* WMoIrAg in Pmm2, neutral Ag vacancy (next to 4 Ag, 2 Mo and 6 W), 32-atom cell: PBEsol density of states N(E) averaged over approximately E_F ± 0.4 eV 0.772 states/eV per atom